Calculated properties

DFT (r2SCAN) gives the 237Np Mössbauer spectrum of NpAuGa (space group P63/mmc) a δ(Np) relative to NpAl2 of 14 mm/s.

DFT (r2SCAN) predicts that the 237Np Mössbauer spectrum of Li2ScNpSe4 (space group P2/m) has a δ(Np) relative to NpAl2 of 20 mm/s.